| compound | symmetry | theory | result |
|---|---|---|---|
| Na$_5$GaGe$_2$ | P2$_1$/m | r²SCAN | electrons per atom (filled shells, Ga 4s) 1.2; band centre from the valence band top (filled shells, Ga 4s) -6.52 eV; electrons per atom (filled shells, Ga 4p) 2.3; band centre from the valence band top (filled shells, Ga 4p) -2.74 eV; electrons per atom (filled shells, Ge 4s) 1.5; band centre from the valence band top (filled shells, Ge 4s) -7.59 eV |
| K$_4$SnSb$_2$F$_{14}$ | P$\bar{1}$ | r²SCAN | electrons per atom (filled shells, Sb 5s) 1.6; band centre from the valence band top (filled shells, Sb 5s) -4.93 eV; electrons per atom (filled shells, Sb 5p) 1.2; band centre from the valence band top (filled shells, Sb 5p) -3.42 eV; electrons per atom (filled shells, F 2p) 5.7; band centre from the valence band top (filled shells, F 2p) -2.97 eV |
| GdSF | P4/nmm | r²SCAN | electrons per atom (filled shells, Gd 5d) 1.5; band centre from the valence band top (filled shells, Gd 5d) -3.87 eV; electrons per atom (filled shells, Gd 4f) 7.1; band centre from the valence band top (filled shells, Gd 4f) -4.25 eV; electrons per atom (filled shells, S 3p) 4.7; band centre from the valence band top (filled shells, S 3p) -1.71 eV |
| IrAl$_4$Ge | I4$_1$/amd | r²SCAN | electrons per atom (filled shells, Ge 4p) 3.2; band centre from the Fermi level (filled shells, Ge 4p) -3.70 eV |
| Hf$_3$TiZn$_{12}$ | P4/mmm | r²SCAN | electrons per atom (filled shells, Hf 5d) 4.1; band centre from the Fermi level (filled shells, Hf 5d) -1.83 eV; electrons per atom (filled shells, Ti 3d) 3.4; band centre from the Fermi level (filled shells, Ti 3d) -1.24 eV; electrons per atom (filled shells, Zn 3d) 9.9; band centre from the Fermi level (filled shells, Zn 3d) -7.21 eV |
| Y2Rh3ZnSi4 | P-4m2 | r²SCAN | electrons per atom (filled shells, Y 4d) 2.1; band centre from the Fermi level (filled shells, Y 4d) -2.62 eV; electrons per atom (filled shells, Rh 4d) 8.5; band centre from the Fermi level (filled shells, Rh 4d) -3.12 eV; electrons per atom (filled shells, Zn 3d) 9.9; band centre from the Fermi level (filled shells, Zn 3d) -7.68 eV |
| Sc$_4$ZrRu | P4/mmm | r²SCAN | electrons per atom (filled shells, Sc 3d) 1.8; band centre from the Fermi level (filled shells, Sc 3d) -1.34 eV; electrons per atom (filled shells, Zr 4d) 3.3; band centre from the Fermi level (filled shells, Zr 4d) -1.13 eV; electrons per atom (filled shells, Ru 4d) 7.5; band centre from the Fermi level (filled shells, Ru 4d) -2.27 eV |
| TlCuThSe3 | Cmcm | r2SCAN+rVV10 | electrons per atom (filled shells, Th 5f) 0.6; band centre from the valence band top (filled shells, Th 5f) -1.41 eV; electrons per atom (filled shells, Se 4p) 4.5; band centre from the valence band top (filled shells, Se 4p) -2.43 eV |
| NaMnTiS$_4$ | P2/m | r²SCAN | electrons per atom (filled shells, Mn 3d) 5.2; band centre from the Fermi level (filled shells, Mn 3d) -3.67 eV; electrons per atom (filled shells, Ti 3d) 2.6; electrons per atom (filled shells, S 3p) 4.8; band centre from the Fermi level (filled shells, S 3p) -3.38 eV |
| Al2Pd5Ce | I4/mmm, no. 139 | r²SCAN | electrons per atom (filled shells, Al 3p) 2.2; band centre from the Fermi level (filled shells, Al 3p) -4.10 eV |
| C4H12I4PtS2 | P21/c | r2SCAN+rVV10 | electrons per atom (filled shells, Pt 5d) 8.6; band centre from the valence band top (filled shells, Pt 5d) -3.66 eV; electrons per atom (filled shells, C 2p) 3.4; electrons per atom (filled shells, H 1s) 0.6; band centre from the valence band top (filled shells, H 1s) -5.63 eV; electrons per atom (filled shells, S 3p) 3.9 |
| RaGdCuO$_2$(BO$_3$) | P4bm | r2SCAN+U | electrons per atom (filled shells, B 2p) 1.0; band centre from the valence band top (filled shells, B 2p) -4.69 eV; electrons per atom (filled shells, O 2p) 5.1; band centre from the valence band top (filled shells, O 2p) -2.76 eV |